Calculated properties

Crystal; Symmetry; Functional; Remark; Result
Nb3V2Ni13; Cmmm; PBE; -; "cell volume 437.4 Å³; number of formula units Z 2; volume per atom 12.15 Å³"
Pb2HgF6; Immm; r2SCAN; -; cell volume (18 atoms) 291.6 Å³
Cs3PO2S2; Imm2; r2SCAN; -; "cell volume 486.8 Å³; number of atoms in the cell 16; volume per atom 30.42 Å³"
Ti5Ge3; P63/mcm; BLYP; -; cell volume (16 atoms) 270.4 Å³
Nb5CuSn4; P4/mmm; r2SCAN+rVV10; -; "cell volume 196.5 Å³; number of formula units Z 1"
NpGe2F8; C2/m; r2SCAN+rVV10; -; "cell volume 316.4 Å³; number of formula units Z 2"
Sn4S2Se3Te3; P3m1; PBE+D3(BJ); -; cell volume (12 atoms) 314.9 Å³
Cs3Pr2AuTe4; P-3m1; PBE; -; "cell volume 438.2 Å³; number of formula units Z 1"
CsKAg2Te2; P-3m1; LDA; -; cell volume (6 atoms) 189.0 Å³
pyrochlore Pr2Zr2O7; -; r2SCAN; -; "cell volume (88 atoms) 1244 Å³; volume per atom 14.14 Å³"
ScIn2Al2N5; Cm; r2SCAN; -; "cell volume 261.4 Å³; number of formula units Z 2; volume per atom 13.07 Å³"
Cs3MnF6; I4/mmm; r2SCAN+U; -; cell volume (Z = 2) 424.6 Å³
FeCu2Al4; I4/mmm; HSE03; -; "cell volume 193.4 Å³; number of formula units Z 2"
CoFe7; Fm-3m; LDA; doubtful; "cell volume 307.5 Å³; number of atoms in the cell 32; volume per atom 9.611 Å³"
LaLu3Co4Si4; I4mm; HSE06; -; "cell volume 419.7 Å³; number of formula units Z 2"
SbTe2; C2/m; r2SCAN+D4; -; "cell volume 431.0 Å³; number of atoms in the cell 12"